Computed values

chalcopyrite silver aluminum disulfide (I-42d, #122) was studied in GLLB-SC, where its directionally averaged hole effective mass (harmonic mean) equals 0.992 m_0.
Sm<sub>7</sub>Mo<sub>7</sub>O<sub>30</sub> (R-3, #148) was studied in r2SCAN+U, at 300 K with vibrations, where its finite-temperature volume V at 300 K (r²SCAN+U, vibrations included) equals 12.53 Å3/atom.
Within r2SCAN, CuAl3As2Se2 (P-4m2) is found to have a fixed-lattice el-ph contribution to dE_g/dT at 300 K of -0.27 meV/K, a fixed-lattice el-ph contribution to ΔE<sub>g</sub>(ZPR) of -68 meV and an electron-phonon renormalization of the band gap at 300 K (fixed lattice) of -118 meV.
Within PBEsol, ordered LiGaS<sub>1.5</sub>Se<sub>0.5</sub> (C2, #5) ([001], [010] shear strain component = +2.25%) (remark: without LO-TO splitting) is found to have a top zone-centre optical mode of 379 cm^-1.
In vacancy in InSb2S4Cl (C2/m) (in the growth that favours it most) was studied in r2SCAN+rVV10 with HSE06 band edges (remark: further charges may be stable), where its formation energy with the Fermi level at midgap equals 1.46 eV.
BaCa<sub>2</sub>LaAu (P4/mmm, #123) was studied in r2SCAN, where its ε″ (interband, 3 eV) equals 4.2 and its ε″ (interband, 5 eV) equals 2.9.
Ba2Pt3AuSn4 (P-4m2) was studied in PBEsol (remark: without LO-TO splitting), where its top zone-centre optical mode equals 174 cm^-1.
ZrIrPdZn (F-43m, #216) was studied in r2SCAN, where its zirconium 4d density of states at the Fermi energy per eV per zirconium atom equals 0.65, its iridium 5d density of states at the Fermi energy per eV per iridium atom equals 0.49, its palladium 4d density of states at the Fermi energy per eV per palladium atom equals 0.33 and its zinc 3d density of states at the Fermi energy per eV per zinc atom equals 0.009.
Within r2SCAN, DyPt2Si2 (I4/mmm, #139) is found to have a Fermi-level density of states g(E<sub>F</sub>) in the presence of SOC of 0.51 per eV per atom.
ordered ZnSnSb<sub>0.5</sub>P<sub>1.5</sub> (C2, #5) was studied in a fit to the RPA's screening (on r2SCAN's bands), where its range-separation parameter μ equals 1.19 Å⁻¹.
Ni2Si (Pnma) was studied in r2SCAN, where its Ni RMS displacement per axis at 0 K equals 0.041 Å and its Si RMS displacement per axis at 0 K equals 0.048 Å.
Within r2SCAN+rVV10, TlYGeCl<sub>6</sub> (P312, #149) is found to have a mean Bader charge on thallium atoms of 0.79 e, a mean Bader charge on yttrium atoms of 2.17 e, a mean Bader charge on germanium atoms of 1.20 e and a mean Bader charge on chlorine atoms of -0.69 e.
4H hexagonal metallic silver (-1% [11-20] uniaxial strain) was studied in MACE-MPA-0 (machine-learned potential), where its energy difference ΔE with respect to the unstrained lattice equals 0.453 meV per atom and its longitudinal stress in uniaxial tension (+) or compression (−) equals -0.825 GPa.
LiCa3Sb2H (Pnma) was studied in r2SCAN, where its mean Bader charge on lithium atoms equals 0.84 e, its mean Bader charge on calcium atoms equals 1.42 e, its mean Bader charge on antimony atoms equals -2.14 e and its mean Bader charge on hydrogen atoms equals -0.82 e.
AmCl<sub>4</sub> (P-1, #2) was studied in r2SCAN+rVV10, where its occupation n_6d per Am atom equals 1.7, its occupation n_5f per Am atom equals 6.2, its VBM-referenced center of mass of the occupied Am 5f partial DOS equals -0.84 eV, its occupation n_3p per Cl atom equals 5.2 and its VBM-referenced center of mass of the occupied Cl 3p partial DOS equals -2.84 eV.
Zn2SeS (P-4m2) (2 + 2 superlattice) was studied in HSE06, where its directionally averaged hole effective mass (harmonic mean) equals 0.370 m_0.
An interstitial O atom neighboring a substitutional Sb dopant in Ge (germanium) was studied in r2SCAN, where its binding energy of the complex (Sb<sub>Ge</sub>[+] + O<sub>i</sub>[0] → (Sb<sub>Ge</sub>-O<sub>i</sub>)[+], positive = bound) equals -0.01 eV.
Within r2SCAN+rVV10, the (10-1) face of Bi<sub>2</sub>Se<sub>3</sub> (bismuth triselenide) (P2<sub>1</sub>/m, #11) (terminated by Se over Se and Bi, from the bulk band edges) is found to have a VBM depth below vacuum of 5.55 eV.
Within r2SCAN+rVV10, IGZO glass (In:Zn:Ga = 59:27:14) (remark: a learned potential made the glass; this method failed its lab check; its conductivities tend to be low) is found to have a thermal conductivity at 600 K from Allen-Feldman theory of 0.880 W m-1 K-1.
Within phonons alone in PBEsol, at 300 K, CrB-type vanadium monoboride is found to have an electron mean free path at 300 K of 15.4 nm.
Li incorporated on the Mg sublattice in Ag<sub>2</sub>MgSnS<sub>4</sub> (I-4, #82) was studied in r2SCAN with HSE06 band edges, where its (0/-) acceptor level above the valence band equals 0.10 eV and its (0/-) acceptor level below the conduction band equals 1.82 eV.
Within r2SCAN, a neutral Mo vacancy defect in EuMoO<sub>4</sub>F (P2<sub>1</sub>/c, #14) (at the Mo-rich extreme) is found to have an E<sub>form</sub> of 8.95 eV.
Within HSE06, Li<sub>2</sub>Ag<sub>3</sub>OsO<sub>6</sub> (C2/m, #12) is found to have a magnitude of the largest Os magnetic moment within atomic spheres of 0.42 μB.
Within r2SCAN, ordered Sc<sub>0.5</sub>Al<sub>0.5</sub>N (Pmc2<sub>1</sub>, #26) (remark: doubtful: it relaxed to a cell whose proportions differ from the given one's by over 8%) is found to have a formation enthalpy of -1.75 eV atom⁻¹.